First-principles data

[HSE06 + spin-orbit coupling] Li5Pt2H9 (I4/mcm), p-type transport: maximum power factor divided by relaxation time at room temperature = 6.5 ×10¹⁰ W/(m K² s), maximum power factor divided by relaxation time at 600 K = 14 ×10¹⁰ W/(m K² s), maximum power factor divided by relaxation time at 900 K = 20 ×10¹⁰ W/(m K² s)
[HSE06 + spin-orbit coupling] Sr3Y2O6 (I4/mmm), conduction electrons: maximum power factor divided by relaxation time at room temperature = 2.6 ×10¹⁰ W/(m K² s), maximum power factor divided by relaxation time at 600 K = 7.3 ×10¹⁰ W/(m K² s), maximum power factor divided by relaxation time at 900 K = 14 ×10¹⁰ W/(m K² s)
[r2SCAN + spin-orbit coupling] Ag2MgGeSe4 (I-4), conduction electrons: maximum power factor divided by relaxation time at room temperature = 2.7 ×10¹⁰ W/(m K² s), maximum power factor divided by relaxation time at 600 K = 9.5 ×10¹⁰ W/(m K² s), maximum power factor divided by relaxation time at 900 K = 18 ×10¹⁰ W/(m K² s)
[HSE06] SrErCuS3 (Cmcm), p-type transport: maximum power factor divided by relaxation time at room temperature = 8.9 ×10¹⁰ W/(m K² s), maximum power factor divided by relaxation time at 600 K = 26 ×10¹⁰ W/(m K² s), maximum power factor divided by relaxation time at 900 K = 40 ×10¹⁰ W/(m K² s)
[r2SCAN + spin-orbit coupling] LaAs2P3 (P21/m), holes (remark: The undoped crystal's own electrons and holes change the coefficient by 10 μV/K or more up to 10²⁰ per cm³ at 300 K, up to 10²⁰ at 600 K and up to 10²⁰ at 900 K, and the second set's often at heavier doping and lower temperature too. Those values, of which some even have their sign reversed, hang on the overlap, and on giving electrons and holes the same relaxation time. r2SCAN can close a real gap. HSE06 gives these bands a gap of 0.09 eV): maximum power factor divided by relaxation time at room temperature = 7.2 ×10¹⁰ W/(m K² s), maximum power factor divided by relaxation time at 600 K = 15 ×10¹⁰ W/(m K² s), maximum power factor divided by relaxation time at 900 K = 21 ×10¹⁰ W/(m K² s)
[HSE06 + spin-orbit coupling] LaV3O9 (C2221), conduction electrons: maximum power factor divided by relaxation time at room temperature = 5.9 ×10¹⁰ W/(m K² s), maximum power factor divided by relaxation time at 600 K = 6.9 ×10¹⁰ W/(m K² s), maximum power factor divided by relaxation time at 900 K = 6.9 ×10¹⁰ W/(m K² s)
[r2SCAN + spin-orbit coupling] thortveitite-type Y2Si2O7, conduction electrons: maximum S²σ/τ at room temperature for abs(S) ≥ 100 μV/K = 3.1 ×10¹⁰ W/(m K² s), maximum S²σ/τ at 600 K for abs(S) ≥ 100 μV/K = 8.6 ×10¹⁰ W/(m K² s), maximum S²σ/τ at 900 K for abs(S) ≥ 100 μV/K = 18 ×10¹⁰ W/(m K² s)
[r2SCAN + spin-orbit coupling] Bi2(SO4)3 (R-3), electrons: maximum power factor divided by relaxation time at room temperature = 4.9 ×10¹⁰ W/(m K² s), maximum power factor divided by relaxation time at 600 K = 4.5 ×10¹⁰ W/(m K² s), maximum power factor divided by relaxation time at 900 K = 3.9 ×10¹⁰ W/(m K² s)
[r2SCAN + spin-orbit coupling] BaBiVO5 (P-1), holes: maximum power factor divided by relaxation time at room temperature = 7.4 ×10¹⁰ W/(m K² s), maximum power factor divided by relaxation time at 600 K = 14 ×10¹⁰ W/(m K² s), maximum power factor divided by relaxation time at 900 K = 15 ×10¹⁰ W/(m K² s)
[r2SCAN + spin-orbit coupling] Zr(AsO4)F (C2/m), electrons: maximum power factor divided by relaxation time at room temperature = 18 ×10¹⁰ W/(m K² s), maximum power factor divided by relaxation time at 600 K = 29 ×10¹⁰ W/(m K² s), maximum power factor divided by relaxation time at 900 K = 34 ×10¹⁰ W/(m K² s)
[r2SCAN + spin-orbit coupling] KGaH2 (Cmcm), conduction electrons: maximum power factor divided by relaxation time at room temperature = 5.3 ×10¹⁰ W/(m K² s), maximum power factor divided by relaxation time at 600 K = 17 ×10¹⁰ W/(m K² s), maximum power factor divided by relaxation time at 900 K = 33 ×10¹⁰ W/(m K² s)
[HSE06 + spin-orbit coupling] BaCu2Se2 (I4/mmm), conduction electrons: maximum power factor divided by relaxation time at room temperature = 6.7 ×10¹⁰ W/(m K² s), maximum power factor divided by relaxation time at 600 K = 15 ×10¹⁰ W/(m K² s), maximum power factor divided by relaxation time at 900 K = 24 ×10¹⁰ W/(m K² s)
[HSE06 + spin-orbit coupling] PtTi3S8 (R-3m), holes: maximum power factor divided by relaxation time at room temperature = 9.7 ×10¹⁰ W/(m K² s), maximum power factor divided by relaxation time at 600 K = 27 ×10¹⁰ W/(m K² s), maximum power factor divided by relaxation time at 900 K = 45 ×10¹⁰ W/(m K² s)
[r2SCAN + spin-orbit coupling] PNF2 (Cmc21), electrons: maximum power factor divided by relaxation time at room temperature = 17 ×10¹⁰ W/(m K² s), maximum power factor divided by relaxation time at 600 K = 38 ×10¹⁰ W/(m K² s), maximum power factor divided by relaxation time at 900 K = 60 ×10¹⁰ W/(m K² s)
[r2SCAN + spin-orbit coupling] Tm2O2S (P-3m1), conduction electrons: maximum power factor divided by relaxation time at room temperature = 7.2 ×10¹⁰ W/(m K² s), maximum power factor divided by relaxation time at 600 K = 23 ×10¹⁰ W/(m K² s), maximum power factor divided by relaxation time at 900 K = 44 ×10¹⁰ W/(m K² s)
[r2SCAN + spin-orbit coupling] post-perovskite CaSnO3, p-type transport: maximum power factor divided by relaxation time at room temperature = 33 ×10¹⁰ W/(m K² s), maximum power factor divided by relaxation time at 600 K = 46 ×10¹⁰ W/(m K² s), maximum power factor divided by relaxation time at 900 K = 48 ×10¹⁰ W/(m K² s)